We ran PBEsol+DMFT on orthorhombic MnFe$_3$Al$_2$ (space group No. 65) (at 6 GPa) and found that its electronic heat capacity coefficient γ is 66.78 mJ/(mol K²). We ran r²SCAN+rVV10, harmonic, at constant volume on orthorhombic K$_2$ZnTe$_2$ (space group No. 72) and found that its harmonic heat capacity at 298 K by r2SCAN is 122.0 J/(mol K).